First-principles data

Calculations on Li2Lu2Pd2SnSi (R3m) with r2SCAN meta-GGA yield a bulk elastic modulus of 100 GPa. With r2SCAN+rVV10 shifted to the HSE06 gap, we obtain for CuInSiSe4 (I-4) a calculated offset of the absorption onset above the band gap of 0.03 eV, a direct absorption onset at α = 10 μm⁻¹ of 2.85 eV, a direct contribution to the absorption coefficient at 589 nm of 0.00 per μm and an ideal PCE at 0.5 μm absorber thickness (direct transitions only) of 17.4 %. With r2SCAN+rVV10 shifted to the HSE06 gap, we obtain for Cs2TlScBr6 (R-3) a direct absorption onset at α = 1 μm⁻¹ of 4.02 eV, a calculated offset of the absorption onset above the band gap of 0.02 eV, a direct absorption onset at α = 10 μm⁻¹ of 4.21 eV, a direct contribution to the absorption coefficient at 589 nm of 0.00 per μm and an ideal PCE at 0.5 μm absorber thickness (direct transitions only) of 0.0 %. With r2SCAN with HSE06 band edges, we obtain for a substitutional zirconium impurity at the yttrium site in orthorhombic lanthanum yttriate (Pnma) (at the defect's most favorable μ limit) (remark: further charges may be stable) a defect formation energy of the +1 charge state for EF at the valence band edge of -4.41 eV, a defect formation energy of the 0 charge state for EF at the valence band edge of 0.86 eV, a defect formation energy of the -1 charge state for EF at the valence band edge of 6.30 eV, a defect formation energy of the -2 charge state for EF at the valence band edge of 11.72 eV and a defect formation energy of the -3 charge state for EF at the valence band edge of 17.29 eV. With r2SCAN meta-GGA, we obtain for W2Co3Al (Cmmm) (at the lattice parameters of Ti2Co3Al) a mean nearest-neighbour distance of 2.529 Å and a ⟨dNN⟩ (W site, 8-fold coordination) of 2.554 Å. Calculations on a (100)-oriented Cd2Zn3SSe4 surface (C2) (18.2-Å-thick slab) with r2SCAN+D4 yield an E_vac − E_CBM of 4.52 eV. Calculations on a substitutional titanium impurity at the niobium site in wolframite-type scandium orthoniobate (P2/c) with r2SCAN with HSE06 band edges (remark: further charges may be stable) yield a zero-phonon line energy E_ZPL for capture of an electron by the defect with charge 0 of 4.08 eV, an E_rel (e⁻ capture at q = 0) of 1.17 eV, an average phonon energy for electron capture in charge state 0 of 56 meV, a Huang–Rhys factor (lower bound) for electron capture in the 0 charge state of 21.1, a classical energy barrier to non-radiative electron capture by the defect in charge state 0 of 1.80 eV and a PL peak position for radiative electron capture by the 0 charge state of 2.91 eV. With r2SCAN meta-GGA, we obtain for Ba3Ga2Al4 (C2/m) a bulk elastic modulus of 38 GPa. Calculations on LaMg5 (Cmmm) with r2SCAN meta-GGA yield a real part ε1 of the complex permittivity for 633 nm light of -16 and an imaginary part of the dielectric constant at a wavelength of 633 nm of 23. With r2SCAN meta-GGA, we obtain for Ta6Mo5Pt (Immm) a free-carrier plasma frequency of 4.47 eV, an rms band velocity at the Fermi level of 5.31 ×10⁵ m/s, a figure of merit ρ0λ of 14.2 ×10⁻¹⁶ Ω m², a lowest plasma frequency ωp of 4.23 eV, a largest principal plasma frequency of 4.86 eV and a ρ0λ along the best axis of 12.5 ×10⁻¹⁶ Ω m². Calculations on SrMg6In6 (Immm) with r2SCAN meta-GGA yield a worst-axis ρ0λ of 25.3 ×10⁻¹⁶ Ω m². Calculations on Y3Cu4Ga4 (Immm) with r2SCAN meta-GGA yield a density of states at the Fermi energy of 0.73 per eV per atom.